Simulation summary

HSE06 with spin–orbit coupling run on ilmenite silver antimonate, conduction-band electrons finished: Seebeck coefficient at 900 K (doping 1e+18 per cm³) = -474 μV/K, Seebeck coefficient at 900 K (doping 1e+19 per cm³) = -279 μV/K, Seebeck coefficient at 900 K (doping 1e+20 per cm³) = -111 μV/K
DFT-r2SCAN run on orthorhombic CaInGaSn (space group Pmmm, orthorhombic) finished: absorption of a small sphere in water (400 to 700 nm) = 11 μm²/μm³, absorption of a small sphere in water (700 to 1350 nm) = 2.4 μm²/μm³
r²SCAN+rVV10 run on Sn2S3 (space group P21/m), (001) surface, ending in S over Sn, from the bulk band edges finished: surface electron affinity = 5.08 eV; vs experiment: Sn2S3 (Pnma): surface electron affinity = 3.56 eV (single crystal, 300 K, XPS and IPES)
DFT-r2SCAN run on monoclinic KPuO4 (space group C2/c, monoclinic) finished: mean electron mass = 4.60 m_e
DFT-r2SCAN run on rhombohedral Mg2ScTaO6 (space group R3, rhombohedral), biaxial ε∥ = -0.75%, (0001) plane finished: lowest optical phonon at the zone centre (negative if imaginary) = 197.8 cm⁻¹, mean electronic relative permittivity = 3.998, long-wavelength refractive index (mean over directions) = 2.000, birefringence (extraordinary less ordinary index) = -0.022
r²SCAN+rVV10 with HSE06 band edges run on Pb (001) on corundum-type Al2O3 (11−20) finished: electron barrier = 2.62 eV
DFT-r2SCAN run on tetragonal Pt12ZnSn3 (space group P4/mmm, tetragonal) finished: electrons per atom (filled shells, Pt 5d) = 9.0, band centre from the Fermi level (filled shells, Pt 5d) = -3.33 eV, electrons per atom (filled shells, Zn 3d) = 10, band centre from the Fermi level (filled shells, Zn 3d) = -6.94 eV, electrons per atom (filled shells, Sn 5s) = 1.5, band centre from the Fermi level (filled shells, Sn 5s) = -7.97 eV
PBEsol+DMFT at 600 K with a fixed double counting run on monoclinic Nb2VSe9 (space group P21/m, monoclinic), double counting: fixed, bands: pbesol, kelvin: 600 finished: magnetic ions' share of the states at the poorer edge of the gap by DMFT, taken as 0 if there is no gap or a wide band sets it = 0.00 %
DFT-r2SCAN run on SrAuIn6 (space group P4/mmm) finished: permittivity at 633 nm (ε1) = -7.2, permittivity at 633 nm (ε2) = 24
DFT-r2SCAN run on orthorhombic Sc2Fe3Ga4 (space group Fmmm, orthorhombic) finished: largest atomic moment = 2.58 μB, magnetisation = 0.44 T, size of the spin polarisation at Fermi level = 29 %, lead of parallel spins over the best other order = 7 meV per magnetic atom
DFT-r2SCAN run on monoclinic CsRu(SO4)2 (space group C2/m, monoclinic) finished: field gradient Vzz (Cs) = -7.50 ×10²¹ V/m², field gradient's asymmetry (Cs) = 0.62, quadrupole coupling size (Cs) = 0.622 MHz, highest NQR line (Cs) = 0.128 MHz, field gradient Vzz (Ru) = -16.7 ×10²¹ V/m², field gradient's asymmetry (Ru) = 0.62
DFT-r2SCAN run on orthorhombic Hf2TiN3 (space group Immm, orthorhombic) finished: states at the Fermi level per eV per atom of its element (Hf 5d) = 0.25, states at the Fermi level per eV per atom of its element (Ti 3d) = 0.86, states at the Fermi level per eV per atom of its element (N 2p) = 0.078